hybrid DFT (HSE06) predicts that Mg2GaPN4 [Pmn21] has a unit cell volume (16 atoms) of 175.2 Å³.
DFT-PBEsol gives FrNa2AsO4 [I-42m] a unit cell volume (16 atoms) of 274.9 Å³.
r²SCAN+D3(BJ)-ATM gives Au2CuSn [R3m] a unit cell volume (hexagonal axes, 12 atoms) of 224.5 Å³.
DFT (r2SCAN) predicts that BeB2C2 [P-3m1] has a unit cell volume of 39.45 Å³ and a number of atoms in the cell of 5.
DFT (r2SCAN) predicts that Pb3ZrTi2O9 [P4mm] (remark: doubtful: it relaxed to a cell whose proportions differ from the given one's by over 8%) has a unit cell volume (15 atoms) of 202.0 Å³.
PET-OMat-S (machine-learned potential) predicts that Sc6As4SeS [C2] has a unit cell volume of 484.5 Å³ and a number of formula units Z of 2.
DFT (r2SCAN) gives Sc4SiTe4 [I4/m] a unit cell volume of 493.4 Å³ and a number of formula units Z of 2.
DFT (r2SCAN) gives LaAg2InF8 [P2/m] a unit cell volume (Z = 1) of 175.8 Å³.
PET-OMat-S+D3(BJ) (machine-learned potential) predicts that W5S7Se3 [Cm] has a unit cell volume of 550.0 Å³ and a number of formula units Z of 2.
r²SCAN+rVV10 predicts that CsTmMgS3 [Cmcm] has a unit cell volume of 653.8 Å³ and a number of atoms in the cell of 24.
SCAN gives Ca2TeS [P4/mmm] a unit cell volume of 111.9 Å³ and a number of formula units Z of 1.
GFN1-xTB (tight binding) gives dicobalt silicide [P63/mmc] a unit cell volume (6 atoms) of 65.54 Å³.